Calculated properties

* Sc6In2C [Fm-3m]: r2SCAN meta-GGA lightness in the CIE L*a*b* color space 73, CIE a* 7, b* 2, C* (CIELAB color) 7
* NbPdAu<sub>2</sub> [P4/mmm]: r2SCAN meta-GGA lightness in the CIE L*a*b* color space 81, CIE a* 6, b* 1, C* (CIELAB color) 6
* Ca<sub>3</sub>Pd<sub>2</sub>Au<sub>2</sub>Ge<sub>4</sub> [Immm]: r2SCAN meta-GGA lightness in the CIE L*a*b* color space 74, CIE a* -1, b* 5, C* (CIELAB color) 5
* Sr<sub>2</sub>Pd<sub>4</sub>In<sub>3</sub>Bi [P-4m2]: r2SCAN meta-GGA lightness in the CIE L*a*b* color space 86, CIE a* -2, b* 20, C* (CIELAB color) 20
* TaRu<sub>2</sub>P [Cmcm]: r2SCAN meta-GGA lightness in the CIE L*a*b* color space 80, CIE a* 2, b* 1, C* (CIELAB color) 2
* GdAu2Si2 [I4/mmm]: r2SCAN meta-GGA lightness in the CIE L*a*b* color space 77, CIE a* -1, b* 2, C* (CIELAB color) 2
* ZrTi<sub>2</sub>Rh<sub>3</sub> [P4/mmm]: r2SCAN meta-GGA lightness in the CIE L*a*b* color space 76, CIE a* 3, b* 4, C* (CIELAB color) 5
* Hf<sub>2</sub>NiSn [P2<sub>1</sub>/m]: r2SCAN meta-GGA lightness in the CIE L*a*b* color space 70, CIE a* 5, b* 1, C* (CIELAB color) 5
* SrTa<sub>3</sub>Se<sub>6</sub> [P6<sub>3</sub>/mcm]: r2SCAN+rVV10 lightness in the CIE L*a*b* color space 65, CIE a* -3, b* 0.00, C* (CIELAB color) 3
* BaCuIn<sub>2</sub> [Cmcm]: r2SCAN meta-GGA lightness in the CIE L*a*b* color space 76, CIE a* 0.00, b* -1, C* (CIELAB color) 1
* Na₃CeF₈ [Pm3̄m, no. 221]: r2SCAN meta-GGA lightness in the CIE L*a*b* color space 20, CIE a* -3, b* -6, C* (CIELAB color) 6
* RhZn<sub>3</sub> [Pm-3m]: r2SCAN meta-GGA lightness in the CIE L*a*b* color space 71, CIE a* 16, b* 15, C* (CIELAB color) 22
* TiV<sub>2</sub>C<sub>3</sub> [C2/m]: r2SCAN meta-GGA lightness in the CIE L*a*b* color space 75, CIE a* 0.00, b* -4, C* (CIELAB color) 4
* La<sub>4</sub>IrPtAu<sub>2</sub> [P2/m]: r2SCAN meta-GGA lightness in the CIE L*a*b* color space 85, CIE a* 4, b* 41, C* (CIELAB color) 41
* Y3Mg3Rh2Zn [P-62m]: r2SCAN meta-GGA lightness in the CIE L*a*b* color space 82, CIE a* 0.00, b* 0.00, C* (CIELAB color) 0.00
* Ba<sub>4</sub>Pt<sub>2</sub>Br [R-3m]: r2SCAN+rVV10 lightness in the CIE L*a*b* color space 49, CIE a* 19, b* 5, C* (CIELAB color) 20